Calculated properties

[r2SCAN meta-GGA] Pd6GaAl (P4/mmm): ΔE_hull = 55 meV/atom, cohesive energy (E_coh) = 4.40 eV atom⁻¹, Fermi-level density of states = 0.77 per eV per atom, bare Sommerfeld coefficient = 14.64 mJ/(mol K²), mass per unit volume = 10.47 g/cm3
[r2SCAN meta-GGA] NiAgAu2 (P4/mmm): ΔE_hull = 74 meV/atom, cohesive energy (E_coh) = 3.57 eV atom⁻¹, Fermi-level density of states = 0.29 per eV per atom, bare Sommerfeld coefficient = 2.72 mJ/(mol K²), mass per unit volume = 14.84 g/cm3, formation energy per atom including spin-orbit coupling = 0.014 eV atom⁻¹
[r2SCAN meta-GGA] VNi2Pt2 (C2/m): ΔE_hull = 68 meV/atom, cohesive energy (E_coh) = 5.40 eV atom⁻¹, Fermi-level density of states = 1.03 per eV per atom, bare Sommerfeld coefficient = 12.15 mJ/(mol K²), mass per unit volume = 14.36 g/cm3, formation energy per atom including spin-orbit coupling = -0.330 eV atom⁻¹
[r2SCAN meta-GGA] Y2Rh5Ge2Bi (P4/mbm): ΔE_hull = 56 meV/atom, cohesive energy (E_coh) = 5.30 eV atom⁻¹, Fermi-level density of states = 0.66 per eV per atom, bare Sommerfeld coefficient = 15.5 mJ/(mol K²), mass per unit volume = 9.82 g/cm3, formation energy per atom including spin-orbit coupling = -0.735 eV atom⁻¹
[r2SCAN meta-GGA] Rh4Zn3Si (R-3m): ΔE_hull = 0.0 meV/atom, cohesive energy (E_coh) = 4.51 eV atom⁻¹, Fermi-level density of states = 0.28 per eV per atom, bare Sommerfeld coefficient = 5.20 mJ/(mol K²), mass per unit volume = 10.14 g/cm3
[r2SCAN meta-GGA] Ca3PdZn2 (Pnma): ΔE_hull = 16 meV/atom, cohesive energy (E_coh) = 2.63 eV atom⁻¹, Fermi-level density of states = 0.64 per eV per atom, bare Sommerfeld coefficient = 9.00 mJ/(mol K²), mass per unit volume = 3.80 g/cm3
[r2SCAN meta-GGA] UAsP (P4/nmm): ΔE_hull = 0.0 meV/atom, cohesive energy (E_coh) = 4.87 eV atom⁻¹, Fermi-level density of states = 0.38 per eV per atom, bare Sommerfeld coefficient = 2.70 mJ/(mol K²), mass per unit volume = 9.22 g/cm3, formation energy per atom including spin-orbit coupling = -0.988 eV atom⁻¹
[r2SCAN+rVV10] Sr10In2N3 (C2/m): ΔE_hull = 44 meV/atom, cohesive energy (E_coh) = 3.18 eV atom⁻¹, Fermi-level density of states = 0.06 per eV per atom, bare Sommerfeld coefficient = 2.2 mJ/(mol K²), mass per unit volume = 4.14 g/cm3
[r2SCAN meta-GGA] MgPdAuZn (F-43m): ΔE_hull = 60 meV/atom, cohesive energy (E_coh) = 3.22 eV atom⁻¹, Fermi-level density of states = 0.30 per eV per atom, bare Sommerfeld coefficient = 2.88 mJ/(mol K²), mass per unit volume = 10.52 g/cm3, formation energy per atom including spin-orbit coupling = -0.548 eV atom⁻¹
[r2SCAN meta-GGA] Ni5Pt7 (Pmm2): ΔE_hull = 30 meV/atom, cohesive energy (E_coh) = 5.35 eV atom⁻¹, Fermi-level density of states = 0.61 per eV per atom, bare Sommerfeld coefficient = 17.3 mJ/(mol K²), mass per unit volume = 16.78 g/cm3, formation energy per atom including spin-orbit coupling = -0.087 eV atom⁻¹
[r2SCAN meta-GGA] La2Ru2Ga2C (C2/m): ΔE_hull = 0.0 meV/atom, cohesive energy (E_coh) = 5.42 eV atom⁻¹, Fermi-level density of states = 0.44 per eV per atom, bare Sommerfeld coefficient = 7.21 mJ/(mol K²), mass per unit volume = 7.49 g/cm3
[r2SCAN meta-GGA] CaZnSn (Pnma): ΔE_hull = 23 meV/atom, cohesive energy (E_coh) = 2.84 eV atom⁻¹, Fermi-level density of states = 0.18 per eV per atom, bare Sommerfeld coefficient = 1.26 mJ/(mol K²), mass per unit volume = 5.22 g/cm3, formation energy per atom including spin-orbit coupling = -0.568 eV atom⁻¹